At the GGA-PBEsol level, YMn2Ge2 (I4/mmm) shows a density of 7.09 g/cm³ and a states at Fermi level of 0.50 per eV per atom. When it is measured, the density is 6.63 g/cm³ (ThCr2Si2 type, powder, 293 K, from lattice constants, neutron diffraction).
At the r²SCAN level, Ti7Al (P-6m2, no. 187) shows a density of 4.42 g/cm³, an energy above competing phases of 42 meV/atom, a cohesive energy of 4.65 eV/atom and a states at Fermi level of 0.79 per eV per atom.
At the r2SCAN+rVV10 level, PbPtTe (P213, no. 198) shows a density of 12.05 g/cm³, an energy above competing phases of -26 meV/atom, a cohesive energy of 4.33 eV/atom and a states at Fermi level of 0.18 per eV per atom.
According to r²SCAN, CdBeF4 (I41/a, no. 88) has a density of 5.17 g/cm³, an energy above competing phases of 1 meV/atom and a cohesive energy of 4.40 eV/atom.
At the r²SCAN level, Li2PtP2 (P4/mbm) shows a density of 6.02 g/cm³, a cohesive energy of 3.93 eV/atom and a states at Fermi level of 0.262 per eV per atom.
At the r²SCAN level, YPt2Si2 (P4/nmm) shows a density of 10.36 g/cm³, an energy above competing phases of -68 meV/atom, a cohesive energy of 6.13 eV/atom and a states at Fermi level of 0.44 per eV per atom.
According to r2SCAN+rVV10, Ba(OH)2·H2O (Pm, no. 6) has a density of 3.83 g/cm³, an energy above competing phases of 23 meV/atom and a cohesive energy of 4.15 eV/atom. In experiments on Ba(OH)2(H2O) (phase not stated), the density is 3.743 g/cm³ (298 K).
According to r²SCAN, CsFeSeF (Ima2, no. 46) has a density of 4.45 g/cm³, an energy above competing phases of 199 meV/atom and a cohesive energy of 3.69 eV/atom.